First-principles data

crystal, space group, theory, remark, net magnetic moment [μB/formula unit]
Hf3N4, C2/m, r²SCAN, -, 0.00
RbAlI3, "P2_1/c, #14", r2SCAN+rVV10, -, 0.00
Mn3Pb, "P6_3/mmc, #194", r2SCAN+rVV10, another spin order may be lower, 11.82
SiSBr2, "P2_1/c, #14", r2SCAN+D4, -, 0.00
Cs2HgF4, "I4/mmm, #139", r2SCAN+rVV10, -, 0.00
ZrTi2Sb, "P4_2/mmc, #131", r²SCAN, -, 0.00
AgFeO(SeO3), "Pca2_1, #29", r2SCAN+U+rVV10, -, 0.00
MnGe3Se3Te, P4/mmm, PBEsol, not the ground state, 4.97
RbTaB6O12, R3, r2SCAN+rVV10, -, 0.00
Mn3Si, P63/mmc, r²SCAN, -, 2.38
MgVBr4, P2/m, HLE17, other calculations of this phase find no net moment, 3.00
CaV2As2, I4/mmm, r²SCAN, -, 0.00